DFT results

With PBEsol, we obtain for trigonal Hf$_{2}$TiC$_{2}$N in No. 164 a cell volume (6 atoms) of 67.32 Å³ and a volume per atom of 11.22 Å³.